DFT-HSE06 gives orthorhombic TiOCl2 [Imm2, #44] a computed electronic band gap of 3.39 eV. DFT-HSE06 gives rhombohedral BaZnOTe [R3m, #160] a computed electronic band gap of 2.87 eV. DFT-HSE06 predicts that monoclinic BaHPO4·H2O [P2_1, #4] has a computed electronic band gap of 6.66 eV. In the lab, Pb3Se2Br2 (cubic) shows a band gap of 1.48 eV. DFT-HSE06 gives Pb3Se2Br2 [R-3m] a computed electronic band gap of 1.54 eV. GW (G0W0 from PBE) predicts that rock salt BaTe [Fm-3m, #225] has a computed electronic band gap of 2.48 eV. DFT-HSE06 predicts that orthorhombic LiBF4 [Pmn2_1, #31] has a computed electronic band gap of 11.48 eV. As measured, unstrained PdTe2 (C6, P-3m1) has a band gap of 0 eV (a metal, no gap). WC predicts that trigonal PdTe2 [P-3m1, #164] ([11-20] axis strained by -4.5%, remaining dimensions unchanged) has a computed electronic band gap of 0.00 eV. Experiment gives GaN (wurtzite, P63mc) a band gap of 3.45 eV (298 K). GW (G0W0 from PBE) predicts that hexagonal GaN [P6_3/mmc, #194] has a computed electronic band gap of 2.41 eV.